ZrNb2C3 [Immm] | r²SCAN | unit cell volume 141.5 Å³ | number of atoms in the cell 12
Ta2O3Cl4 [C2/m, #12] | r²SCAN | unit cell volume 804.2 Å³ | number of formula units Z 4
ScGa2Al [P4/mmm, #123] | r²SCAN | unit cell volume 67.12 Å³ | number of formula units Z 1
Cs2TaO3F [P1, #1] | r²SCAN+rVV10 | unit cell volume (14 atoms) 256.2 Å³ | volume per atom 18.30 Å³
ruthenia [Pa-3, #205] | LDA | unit cell volume (12 atoms) 109.4 Å³ | volume per atom 9.118 Å³
KInSi2O6 [C2/c, #15] | GGA-PBEsol | unit cell volume 494.3 Å³ | number of formula units Z 4
Eu2O2S [P-3m1, #164] | GGA-PBEsol | unit cell volume 84.76 Å³ | number of formula units Z 1
ZrNbC2 [R-3m, #166] | GGA-PBE | unit cell volume (hexagonal axes) 144.3 Å³ | number of atoms in the cell 12
Ba2Y2S5 [P21/m] | r²SCAN | unit cell volume 501.1 Å³ | number of formula units Z 2
CsCuS4 [P212121, #19] | HSEsol | unit cell volume (24 atoms) 620.4 Å³
Sr2CuSb [I4/mmm, #139] | r²SCAN | unit cell volume (Z = 2) 241.5 Å³
GeSn2C3 [C2/m, #12] | PET-OMAD-S (machine-learned potential) | unit cell volume (Z = 4) 367.8 Å³ | volume per atom 15.33 Å³
Ba8Ca2V6O25 [P3, #143] | r²SCAN | unit cell volume 690.4 Å³ | number of atoms in the cell 41
HgZn4S3Se2 [Imm2, #44] | LDA | unit cell volume 420.3 Å³ | number of formula units Z 2
Nb4AgC2 [Cmcm, #63] | r²SCAN | unit cell volume (Z = 4) 405.4 Å³ | volume per atom 14.48 Å³
barium aluminum niobate [Fm-3m, #225] | r²SCAN | unit cell volume 506.8 Å³ | number of atoms in the cell 40 | volume per atom 12.67 Å³
AgPbCuO4 [Imma] | r²SCAN | unit cell volume (28 atoms) 375.5 Å³ | volume per atom 13.41 Å³
chalcopyrite AISe [I-42d, #122] | PBE+D3 | unit cell volume 446.3 Å³ | number of formula units Z 4 | volume per atom 27.89 Å³
K3La2YSe6 [C2/m, #12] | r²SCAN+rVV10 | unit cell volume (24 atoms) 737.5 Å³
LaYS2 [R-3m, #166] | PET-MAD-S 1.6 (machine-learned potential) | unit cell volume (hexagonal axes) 281.2 Å³ | number of formula units Z 3 | volume per atom 23.44 Å³
NaLi3Cl4 [Pm-3m, #221] | GGA-PBEsol | unit cell volume 143.3 Å³ | number of formula units Z 1
NiCr3O6 [R3, #146] | HSE06 | unit cell volume (hexagonal axes) 286.5 Å³ | number of atoms in the cell 30
YRh2Ge2 [I4/mmm, #139] | LDA | unit cell volume (10 atoms) 167.2 Å³ | volume per atom 16.72 Å³
cadmium monosulfide [P3121, #152] | HISS (remark: doubtful: this method may have relaxed the cell to another structure than the given one) | unit cell volume (6 atoms) 133.6 Å³
SrIrP [P213, #198] | GGA-PBE | unit cell volume (Z = 4) 259.1 Å³ | volume per atom 21.59 Å³
TiCr2 [Fd-3m] | r²SCAN | unit cell volume (Z = 8) 317.6 Å³
La2Ni2GeAs [Amm2, #38] | SevenNet-0 (machine-learned potential) | unit cell volume (12 atoms) 252.8 Å³
samarium orthochromite [Pnma, #62] | r²SCAN | unit cell volume (Z = 4) 225.6 Å³
CsK3AuCl3 [Pm-3m, #221] | r²SCAN | unit cell volume 291.2 Å³ | number of atoms in the cell 8
Cu2In2Se3S [C2, #5] | GGA-PBE | unit cell volume 389.9 Å³ | number of atoms in the cell 16
Au2SnSb2 [R-3m] | LDA | unit cell volume (hexagonal axes) 343.8 Å³ | number of formula units Z 3 | volume per atom 22.92 Å³
tantalum(IV) carbide [F-43m, #216] | r²SCAN | unit cell volume (8 atoms) 111.4 Å³